| compound | symmetry | case | method | remark | result | expt. |
|---|---|---|---|---|---|---|
| V3O5 | P2/c | - | r²SCAN+U | - | gap slope with pressure -10.8 meV/GPa; theoretical gap slope with log volume 2.28 eV; theoretical least direct gap slope with log volume 2.52 eV; log moment slope with log volume 0.20; hydrostatic bulk modulus 210 GPa | bulk modulus 269 GPa (single crystal, isothermal, linear PV fit, diamond anvil cell XRD) |
| barium orthovanadate | R-3m | - | DFT-r2SCAN | - | gap slope with pressure 16.8 meV/GPa; theoretical gap slope with log volume -1.31 eV; theoretical least direct gap slope with log volume -1.28 eV; hydrostatic bulk modulus 77.9 GPa | - |
| In4Sb3Se(105) surface | I4/mmm | - | r²SCAN+rVV10 | - | surface energy 0.55 J/m² | - |
| Rb3Cu2Cl7(110) surface | Ccce | Cl (out of RbCl2) termination above RbCl (out of RbCl2) and Cl, from the bulk band edges | r²SCAN+rVV10 | - | surface ionization energy 6.35 eV | - |
| Pd2Te | Cmc21 | - | DFT-r2SCAN | - | theoretical band gap 0.00 eV | - |
| NaErO2 | C2/c | interstitial Er | r²SCAN with HSE06 band edges | further charges may be stable | unpaired electrons outside 4f shells (charge +3) 0.00; unpaired electrons outside 4f shells (charge +2) 1 | - |
| Mo0.067Ga0.933As | F-43m | random alloy | DFT-r2SCAN | - | volume 22.9 Å³ per atom | - |
| Sc2AgIn5 | Pbam | - | DFT-r2SCAN | - | nearest neighbours (Ag–In) 2.99 Å; nearest neighbours (Sc–In) 3.08 Å | - |
| K4ScPu3O12 | I4/m | - | r²SCAN+U | - | net spin moment (with spin-orbit coupling) 0.90 μB per formula unit | - |
| Cs2TlGaCl6 | Fm-3m | - | r²SCAN+rVV10 | - | energy above hull 31 meV/atom; cohesive energy 3.27 eV/atom; density 4.08 g/cm³; formation energy with spin-orbit coupling -1.770 eV/atom | - |
| hP12-tungsten diboride | - | - | DFT-r2SCAN | metallic, and in good metals electrons carry most of the heat | electronic thermal conductivity by Wiedemann Franz at 300 K 64 W/(m K); bulk over shear modulus 1.41; longitudinal sound speed 7.26 km/s; transverse sound speed 4.39 km/s; mean sound speed 4.85 km/s; Debye temperature 690 K; minimum lattice thermal conductivity 2.0 W/(m K) | - |
| Cd6SSe5 | P3m1 | - | DFT-r2SCAN | - | lowest optical phonon at the zone centre (negative if imaginary) 21.79 cm⁻¹; mean lattice thermal conductivity at 300 K 6.353 W/(m K); lattice thermal conductivity across the c axis at 300 K 6.757 W/(m K); mean lattice thermal conductivity at 300 K with a single isotope of each element 6.479 W/(m K) | - |
| CsFe4HC13O13 | Cc | - | r²SCAN+rVV10 | - | energy above hull 389 meV/atom; cohesive energy 5.73 eV/atom; density 2.49 g/cm³ | - |
| Pt2Pd3Cu | P4/mmm | +1.6% uniaxial strain along [100], other dimensions held | DFT-r2SCAN | - | density of states within about 0.2 eV of the Fermi level 1.450 states/eV per atom; energy relative to the unstrained cell 3.455 meV/atom; uniaxial stress, positive in tension 4.595 GPa | - |
| SiNO glass (atomic ratio Si:N:O = 40:40:20) | - | O_i | DFT-HSE06 | this method failed its lab check in oxides; a learned potential made the glass; the carrier often lies away from the defect | standard deviation over sites of the transition level above valence band (+1/0) 0.65 eV | - |
| dihafnium sulfide | P63/mmc | - | derived from ABINIT (r²SCAN) and from the RPA on formation and cohesion (on r²SCAN's orbitals) | - | excess of the RPA's formation energy over the functional's 0.055 eV per atom | - |
| TaCoCuGa | F-43m | - | DFT-r2SCAN | - | electrons per atom (filled shells, Ga 4s) 1.1; band centre from the valence band top (filled shells, Ga 4s) -7.91 eV; electrons per atom (filled shells, Ga 4p) 2.8; band centre from the valence band top (filled shells, Ga 4p) -3.86 eV | - |
| PbSn3Te4 | Cmmm | holes | r²SCAN with spin–orbit coupling | The undoped crystal's own electrons and holes change the coefficient by 10 μV/K or more up to 10¹⁸ per cm³ at 300 K, up to 10¹⁹ at 600 K and up to 10²⁰ at 900 K, and the second set's often at heavier doping and lower temperature too. Those values hang on the gap, and on giving electrons and holes the same relaxation time. r2SCAN usually makes a gap too narrow. HSE06 gives these bands a gap of 0.05 eV | highest power factor over relaxation time (with a coefficient of at least 100 microvolt per K, 300 K) 49 ×10¹⁰ W/(m K² s) | - |
| alpha-magnesium dichloride | R-3m | electrons | r²SCAN with spin–orbit coupling | - | Seebeck coefficient at 600 K (doping 1e+18 per cm³) -461 μV/K; Seebeck coefficient at 600 K (doping 1e+19 per cm³) -267 μV/K; Seebeck coefficient at 600 K (doping 1e+20 per cm³) -102 μV/K | - |
| MgAg4Sb2 | R-3m | - | DFT-r2SCAN | - | states at the Fermi level per eV per atom of its element (Ag 4d) 0.039; states at the Fermi level per eV per atom of its element (Sb 5s) 0.014; states at the Fermi level per eV per atom of its element (Sb 5p) 0.45 | - |
| NbWCrN3 | Cm | neutral Cr-on-Nb antisite, 24-atom cell | PBEsol+DMFT | - | largest lasting moment of a d shell in the paramagnet 3.436 μB; largest instantaneous moment of a d shell 3.627 μB | - |
| Mg2In3Ga2 | P-1 | - | DFT-r2SCAN | - | field gradient Vzz (Mg) 0.62 ×10²¹ V/m²; field gradient's asymmetry (Mg) 0.46; quadrupole coupling size (Mg) 3.01 MHz; highest NQR line (Mg) 0.868 MHz; field gradient Vzz (Ga) 4.16 ×10²¹ V/m²; field gradient's asymmetry (Ga) 0.89 | - |
| EuCuScTe3 | Cmcm | - | r²SCAN+rVV10 | - | energy above hull 0.0 meV/atom; cohesive energy 4.33 eV/atom; density 6.65 g/cm³; formation energy with spin-orbit coupling -1.278 eV/atom | - |
| Ti3V3Pd2 | R32 | - | DFT-r2SCAN | - | nearest neighbours (Ti–V) 2.47 Å; nearest neighbours (Ti–Pd) 2.75 Å | - |
| HfCo2RuB | P4/mmm | - | DFT-r2SCAN | - | interband ε2 (3 eV) 22; interband ε2 (5 eV) 12 | - |
| Sr6Cu3N5 | P42mc | Be_i | DFT-r2SCAN | with one N atom pushed out of its site, with the framework broken | binding energy of one added Be atom -0.42 eV | - |
| SmScSe3 | Cmcm | - | DFT-r2SCAN | - | hole mass (along c) 0.29 m_e; hole mass (along b) 0.94 m_e; hole mass (along a) 0.96 m_e | - |
| Fm-3m Pt(111) on Im-3m Cr(111) | - | - | r²SCAN+rVV10 | - | work of separation 4.89 J/m²; shortest distance across 2.46 Å; contact potential 2.09 eV | - |
| CuIn2AsTe2 | I-4m2 | - | r²SCAN+rVV10 | - | shear modulus 24 GPa; Young's modulus 62 GPa | - |
| Ti2AuN | Cmcm | - | revTPSS | - | volume 13.1 Å³ per atom | - |
| In3GaN4 | Cm | Si_Ga, in equilibrium with the phases into which the crystal would decompose | r²SCAN with HSE06 band edges | further charges may be stable; Its formation energy is below zero at every Fermi level, so either the crystal takes up this defect in bulk, or a competing phase that would limit it isn't listed | formation energy with Fermi level at valence band top (charge +1) -1.12 eV; formation energy with Fermi level at valence band top (charge 0) -0.12 eV | - |
| Sc4Se5S | C2/m | holes | r²SCAN with spin–orbit coupling | The undoped crystal's own electrons and holes change the coefficient by 10 μV/K or more up to 10²⁰ per cm³ at 300 K, up to 10²⁰ at 600 K and up to 10²¹ at 900 K, and the second set's often at heavier doping and lower temperature too. Those values, of which some even have their sign reversed, hang on the overlap, and on giving electrons and holes the same relaxation time. r2SCAN can close a real gap. HSE06 gives these bands a gap of 0.40 eV | highest power factor over relaxation time (300 K) 4.6 ×10¹⁰ W/(m K² s); highest power factor over relaxation time (600 K) 12 ×10¹⁰ W/(m K² s); highest power factor over relaxation time (900 K) 17 ×10¹⁰ W/(m K² s) | - |